Simulation summary

At the MS0 level, Fe₅Ga (space group C2/m, No. 12) (non-spin-polarized) shows a density of states within about 0.2 eV of the Fermi level of 1.243 states/eV per atom. At the r²SCAN+rVV10 level, BaNiO₅PdY (space group P4mm, No. 99) (7.5 GPa) shows a density of states within about 0.2 eV of the Fermi level of 0.250 states/eV per atom. At the WC level, AlCaPt (space group P4/nmm, No. 129) shows a density of states within about 0.2 eV of the Fermi level of 0.522 states/eV per atom. According to DFT (r2SCAN), Pd3In (space group Pm-3m) has a density of states within about 0.2 eV of the Fermi level of 0.756 states/eV per atom, a mean Fermi velocity of 3.696 10⁵ m/s, a shear modulus (Hill average) of 43.23 GPa, a Young's modulus (Hill average) of 119.1 GPa, an elastic constant C11 of 189.8 GPa and an elastic constant C12 of 147.4 GPa. According to TASK, CGaV₂ (space group P6₃/mmc, No. 194) ((0001) biaxial strain, ε = +1%) has a density of states within about 0.2 eV of the Fermi level of 0.556 states/eV per atom. According to hybrid DFT (HSE06), IrAl8 (space group I4/mmm) (-0.75% biaxial strain in the (110) plane) has a density of states within about 0.2 eV of the Fermi level of 0.376 states/eV per atom, an energy relative to the unstrained cell of 1.035 meV/atom and a mean in-plane stress, positive in tension of -1.625 GPa. At the hybrid DFT (HSE06) level, In₅PSb₄ (space group Cmmm, No. 65) (1 GPa) shows a density of states within about 0.2 eV of the Fermi level of 0.362 states/eV per atom. According to hybrid DFT (HSE06), Ge₄Lu₃Sc (space group Cm, No. 8) ((010) biaxial strain, ε = -2%) (remark: doubtful: the average over energy may be far from the value at the Fermi level itself, and can even change the other way) has a density of states within about 0.2 eV of the Fermi level of 0.384 states/eV per atom. According to hybrid DFT (HSE06), the (100) surface of WMo2Al8 (space group C2/m) (4.5 Å film) has a density of states within about 0.2 eV of the Fermi level of 0.335 states/eV per atom. According to DFT (r2SCAN), a (0001)-oriented slab of Mg₄PdZn₂ (thickness ≈ 7 Å, indices referred to the ordered cell) has a density of states within about 0.2 eV of the Fermi level of 0.348 states/eV per atom. According to HISS, YZn₂Zr (110) (space group P4/mmm, No. 123) (7.2-Å-thick slab) has a density of states within about 0.2 eV of the Fermi level of 0.865 states/eV per atom. At the WC level, AgFeO₆Sr₂ (space group R-3, No. 148) shows a density of states within about 0.2 eV of the Fermi level of 0.460 states/eV per atom, a spin polarisation near the Fermi level of -16.21 % and a largest spin moment on one atom of 2.494 μB. At the DFT (r2SCAN) level, CuIr (space group P4/nmm, No. 129) (with the lattice vectors of AgCu) shows a density of states within about 0.2 eV of the Fermi level of 0.697 states/eV per atom, a mean Fermi velocity of 3.264 10⁵ m/s, a Drude plasma energy (mean over directions) of 4.249 eV, a Drude plasma energy (in the basal plane) of 4.331 eV, a Drude plasma energy (along c) of 4.081 eV and a resistivity times mean free path, ρλ (mean over directions) of 11.60 10⁻¹⁶ Ω m². At the BEEF-vdW level, niobium gallium carbide MAX phase (space group P6₃/mmc, No. 194) (ε_[0001] = +0.5%, uniaxial) shows a density of states within about 0.2 eV of the Fermi level of 0.447 states/eV per atom, an energy relative to the unstrained cell of 0.220 meV/atom and a uniaxial stress, positive in tension of 0.969 GPa. At the hybrid DFT (HSE06) level, CuAl7 (space group P-1) (on the lattice of AgAl7) shows a density of states within about 0.2 eV of the Fermi level of 0.353 states/eV per atom. At the DFT (PBEsol) level, AgPdSc (space group Cmcm, No. 63) shows a density of states within about 0.2 eV of the Fermi level of 0.485 states/eV per atom, a shear modulus (Hill average) of 38.96 GPa, a Young's modulus (Hill average) of 105.5 GPa, a Poisson's ratio (Hill average) of 0.353, a longitudinal speed of sound in a polycrystal of 4.513 km/s and a transverse speed of sound in a polycrystal of 2.149 km/s. According to HSE12, HfTiAu2 (space group P4mm) (-1.5% biaxial strain in the (001) plane) has a density of states within about 0.2 eV of the Fermi level of 0.344 states/eV per atom, a mean Fermi velocity of 6.337 10⁵ m/s, an energy relative to the unstrained cell of 5.614 meV/atom and a mean in-plane stress, positive in tension of -3.331 GPa. According to DFT (PBEsol), BiCoTa₃ (space group P2₁/m, No. 11) has a density of states within about 0.2 eV of the Fermi level of 0.676 states/eV per atom. At the MS2 level, IrO₄Pd (space group Cmmm, No. 65) ((001) biaxial strain, ε = +2.25%) shows a density of states within about 0.2 eV of the Fermi level of 0.359 states/eV per atom, a spin polarisation near the Fermi level of -8.08 % and a largest spin moment on one atom of 0.598 μB. At the BEEF-vdW level, Br₆Tl₂W (space group Fm-3m, No. 225) shows a density of states within about 0.2 eV of the Fermi level of 1.331 states/eV per atom. At the DFT-LDA level, C₃NZr₄ (space group Cmmm, No. 65) shows a density of states within about 0.2 eV of the Fermi level of 0.200 states/eV per atom. At the r²SCAN+rVV10 level, a sheet of NbSeTe (two layers, turned 180°, Se over a hollow) shows a density of states within about 0.2 eV of the Fermi level of 0.967 states/eV per atom. According to hybrid DFT (HSE06), HfNbTa (100) (space group I4mm, No. 107) (5.0-Å-thick slab) (remark: doubtful) has a density of states within about 0.2 eV of the Fermi level of 0.758 states/eV per atom. According to DFT-LDA, a 2D sheet of Au₃Ga₃Se₄Te₂ has a density of states within about 0.2 eV of the Fermi level of 0.260 states/eV per atom. According to r²SCAN+rVV10, FePSe4 (space group C2/m) has a density of states within about 0.2 eV of the Fermi level of 0.081 states/eV per atom, a spin polarisation near the Fermi level of -18.00 % and a largest spin moment on one atom of 1.257 μB. At the WC level, HfPdNi2Ge2 (space group P4mm) shows a density of states within about 0.2 eV of the Fermi level of 1.027 states/eV per atom. According to DFT (r2SCAN), the (001) surface of Nb5In2 (space group C2/m) (14.7 Å film) has a density of states within about 0.2 eV of the Fermi level of 0.891 states/eV per atom. At the DFT (PBEsol) level, Al₃Co₂Ti (space group P4/mmm, No. 123) shows a density of states within about 0.2 eV of the Fermi level of 0.520 states/eV per atom, a shear modulus (Hill average) of 100.6 GPa, a Young's modulus (Hill average) of 249.1 GPa, an elastic constant C11 of 282.5 GPa, an elastic constant C12 of 86.22 GPa and an elastic constant C13 of 121.6 GPa. At the DFT-LDA level, CaAuAs (space group P-6m2) shows a density of states within about 0.2 eV of the Fermi level of 0.306 states/eV per atom, a mean Fermi velocity of 4.713 10⁵ m/s, a shear modulus (Hill average) of 31.47 GPa, a Young's modulus (Hill average) of 82.67 GPa, an elastic constant C11 of 168.8 GPa and an elastic constant C12 of 105.7 GPa. According to WC, Ag₂MgSn (space group P4/mmm, No. 123) has a density of states within about 0.2 eV of the Fermi level of 0.321 states/eV per atom. At the hybrid DFT (HSE06) level, Mn4Fe3Ni (space group P-4m2) shows a density of states within about 0.2 eV of the Fermi level of 0.315 states/eV per atom, a spin polarisation near the Fermi level of -18.56 % and a largest spin moment on one atom of 4.115 μB. According to r²SCAN+rVV10, Fe₃VZr₂ (space group R-3m, No. 166) (16 GPa) (remark: doubtful) has a density of states within about 0.2 eV of the Fermi level of 0.716 states/eV per atom, a spin polarisation near the Fermi level of 18.24 % and a largest spin moment on one atom of 1.948 μB.